DFT results

| Crystal | Space group | Method | Near-Fermi-level density of states (DOS, window half-width ≈ 0.2 eV) [states/eV per atom] |
|---|---|---|---|
| MgZr3Pt2CuAl2 | Amm2 | HSE | 0.258 |